Calculated properties

Calculations on the O_i defect in PdMg4Y [Pmma, #51] with DFT (r2SCAN) yield an O binding energy (one added atom) of 5.26 eV, a lattice volume expansion due to a single oxygen interstitial of 3.4 Å3 and a change in total cell magnetisation on addition of one oxygen atom of 0.00 Bohr magnetons.